Calculated properties

| Crystal | Space group | System | Functional | Remark | Result |
|---|---|---|---|---|---|
| NbS4 | #15 | - | r2SCAN+rVV10 | without LO-TO splitting | top zone-centre optical mode 536 1/cm |
| Y6FeIn2 | #189 | - | DFT-r2SCAN | - | magnetic polarization J 0.059 T; DOS spin polarization at EF 33 % |
| Ba2NbWO6 | Fm-3m | - | r2SCAN+U | - | energy above the convex hull 30 meV/atom; ρ 7.74 g/cm^3 |
| EuB2S4 | #14 | - | r2SCAN shifted to the HSE06 gap | - | refractive index approximately perpendicular to (001) at a wavelength of 589 nm 2.28; n(589 nm) at 10° from the a axis 2.32; refractive index along the b axis at 589 nm 2.32 |
| Mg2Pb3S4Se | Imm2 | - | PET-OMAD-S (machine-learned potential) | - | ΔEf -0.7 eV atom⁻¹ |
| SrZnTi2N4 | P4mm | - | MACE-MPA-0+D3(BJ) (machine-learned potential) | - | cell volume per atom 13 Å³ per atom |
| Na3Ti2VSe6 | C2/m | - | DFT-r2SCAN | - | valence-band hole effective mass at an angle of 10° to a 1.9 m_e; mh* (10° from c*) 1.9 m_e; effective hole mass parallel to b 2.6 m_e |
| Ga-1212 (Sr2YCu2GaO7) | - | - | DFT-r2SCAN | - | RMS atomic displacement (Sr, a axis, 298 K) 0.076 angstrom; u_rms(Sr) along b at 298 K 0.093 angstrom; rms vibrational amplitude of strontium in the c direction at 298 K 0.091 angstrom; RMS atomic displacement (Y, a axis, 298 K) 0.071 angstrom; u_rms(Y) along b at 298 K 0.068 angstrom; rms vibrational amplitude of yttrium in the c direction at 298 K 0.067 angstrom |
| BaBi5 | Cmmm | - | r2SCAN+rVV10 | - | number of electrons in occupied 5p states per Ba atom 6.0; EF-referenced center of mass of the occupied Ba 5p partial DOS -13.78 eV; number of electrons in occupied 6s states per Bi atom 1.9; EF-referenced center of mass of the occupied Bi 6s partial DOS -10.72 eV; number of electrons in occupied 6p states per Bi atom 3.3; EF-referenced center of mass of the occupied Bi 6p partial DOS -2.42 eV |
| Mg8Pd2In | #12 | - | DFT-r2SCAN | - | plasma frequency ωp 5.11 eV; Fermi velocity vF (rms) 8.44 ×10⁵ m/s; bulk resistivity × electron mean free path 17.0 ×10⁻¹⁶ Ω m²; minimum plasma energy ħω_p 4.18 eV; maximum Drude plasma frequency 5.76 eV; resistivity × MFP along the best axis 13.8 ×10⁻¹⁶ Ω m² |
| Rb2PdSe2 | #71 | - | r2SCAN+rVV10 | - | frequency of the highest phonon mode 244 1/cm; highest zone-centre LO frequency 244 1/cm; centroid of the phonon DOS 115 1/cm; Debye characteristic temperature from the first moment of the phonon spectrum 220 K; maximum phonon gap width Δω_max 20 1/cm; zero-point vibrational energy (ZPVE) 21.3 meV/atom |
| Ca2Hf3S8 | C2/m | at 600 K | DFT-r2SCAN | - | third- to second-order force ratio F3/F2 in percent at classical thermal displacements 26; percentage share of four-phonon interactions in the scattering of heat-conducting phonons 12; coherences' conductivity κC as a percentage of total lattice thermal conductivity 13 |
| Fe2C | #58 | - | DFT-r2SCAN | - | calculated band-gap energy 0.0 eV |
| FeCoNi2 | #25 | - | DFT-PBEsol | - | D(E) averaged from about 0.4 eV below to about 0.4 eV above EF 0.857 states/eV per atom; spin polarisation of the electronic states near the Fermi level -45.55 %; largest single-site spin moment (m_max) 2.730 Bohr magnetons |
| KFeO3 | #146 | - | DFT-PBEsol | - | magnetic moment 0.0 Bohr magnetons per atom |
| V3Sn | #63 | - | DFT-r2SCAN | - | nearest-neighbour V–V distance 2.46 angstrom; minimum vanadium–tin bond distance d_min 2.75 angstrom |
| CoIr2Si6 | #164 | - | PBEsol+DMFT | - | largest persistent d-electron local moment in the paramagnet 0.048 Bohr magnetons; largest instantaneous d-shell magnetic moment 1.290 Bohr magnetons; QP mass enhancement 1.036 |
| Ta2WMo | P4/mmm | (110) surface, 4.5 Å film | DFT-PBEsol | - | E_vac − EF 4.7 eV |
| SrCdSi | P63/mmc | - | optB86b-vdW | - | cell volume per atom 26 Å³ per atom |
| Sr3PdIrO6 | #15 | (110) face, top layer SrO, then O, from the bulk band edges | DFT-r2SCAN | - | valence band maximum below the vacuum level 3.5 eV |
| B2 AuZn | #221 | - | DFT-r2SCAN | - | ΔSC 0.22 meV; relative variation of the superconducting energy gap Δ 69 %; superconducting London penetration depth 27 nm; coherence length 870 nm; electronic specific heat coefficient γ including electron-phonon enhancement 1.9 mJ/(K² mol of formula units); N_↑(EF) + N_↓(EF) 0.23 per eV per atom |
| Rb3LiNp3S8 | #166 | - | r2SCAN+rVV10 | - | energy above the convex hull 54 meV/atom; energy of cohesion 4.61 eV atom⁻¹; ρ 4.80 g/cm^3; energy of formation including the spin-orbit interaction -1.713 eV atom⁻¹ |
| ZrNbSe4 | #12 | - | r2SCAN+rVV10 | - | colour parameter L* 65; CIE 1976 a* coordinate 1; colour coordinate b* 14; chroma C* 14 |
| Li2FeO3 | #5 | - | r2SCAN+U | - | ΔEf -1.9 eV atom⁻¹ |
| Zn3Ga2Se6 | #146 | - | DFT-r2SCAN | - | shear modulus G 26 GPa; Young's modulus E 66 GPa |
| Rb6AtCl5 | C2/m | - | r2SCAN+rVV10 | - | E(VB) − E(VB−1) 0.00 eV |
| WCoP2 | #194 | - | PBEsol+SOC | - | ΔSC 0.13 meV; relative variation of the superconducting energy gap Δ 64 %; superconducting London penetration depth 54 nm; coherence length 500 nm; electronic specific heat coefficient γ including electron-phonon enhancement 6.5 mJ/(K² mol of formula units); N_↑(EF) + N_↓(EF) 0.48 per eV per atom |
| Sr2Pb3 | #127 | - | DFT-r2SCAN | - | highest phonon energy ħω_max 16 meV |
| Zr4GeSi | #124 | (001) face, top layer 4 Zr, then GeSi | DFT-r2SCAN | - | E_vac − EF 3.9 eV |
| Fe3BO6 | Pnma | - | r2SCAN+U | - | rms vibrational amplitude of iron along a single axis at T = 0 K 0.038 angstrom; rms vibrational amplitude of boron along a single axis at T = 0 K 0.050 angstrom; rms vibrational amplitude of oxygen along a single axis at T = 0 K 0.052 angstrom |
| Nd2Ta2O7Cl2 | #12 | - | DFT-r2SCAN | without LO-TO splitting | top zone-centre optical mode 856 1/cm |
| LiScO2 | R-3m | (0001) surface | DFT-r2SCAN | may be polar | E_surf 2.9 J m⁻² |